Compound  Symmetry  Method  Remark  Result
LiCrTe2  No. 164  r2SCAN+rVV10  -  volume of the conventional unit cell 92.40 Å³; number of formula units Z 1; volume per atom 23.10 Å³
Zr3TiN4O2  No. 38  r2SCAN  -  volume of the conventional unit cell 337.1 Å³; number of formula units Z 2
niobium(IV) sulfide (NbS2)  No. 63  rev-vdW-DF2  -  volume of the conventional unit cell (12 atoms) 225.9 Å³
SrAuSe2  C2/m  r2SCAN-L  doubtful: the cells may differ in a second way, such as a distortion that only some of them made, so their differences needn't come from the stated change  volume of the conventional unit cell 222.8 Å³; number of formula units Z 2; volume per atom 27.85 Å³
NiAuF  No. 31  r2SCAN  -  volume of the conventional unit cell (Z = 2) 86.64 Å³; volume per atom 14.44 Å³
LaAu  No. 63  SevenNet-l3i5 (machine-learned potential)  -  volume of the conventional unit cell 225.1 Å³; number of formula units Z 4
HfV2Ga4  No. 139  r2SCAN  -  volume of the conventional unit cell (14 atoms) 211.2 Å³; volume per atom 15.08 Å³
Sr3IO6  No. 148  r2SCAN  -  volume of the conventional unit cell (hexagonal axes, 60 atoms) 1005 Å³
Zn4Cu3  No. 139  r2SCAN  -  volume of the conventional unit cell (14 atoms) 178.0 Å³
Ni2Cu5  No. 166  r2SCAN  -  volume of the conventional unit cell (hexagonal axes) 234.8 Å³; number of formula units Z 3; volume per atom 11.18 Å³
PrRu2Ge2  No. 139  PBE  -  volume of the conventional unit cell 187.8 Å³; number of formula units Z 2; volume per atom 18.78 Å³
Pt2HfGe2  No. 139  PET-OMat-S (machine-learned potential)  doubtful: it relaxed to a cell whose proportions differ from the given one's by over 8%  volume of the conventional unit cell 179.2 Å³; number of atoms in the cell 10; volume per atom 17.92 Å³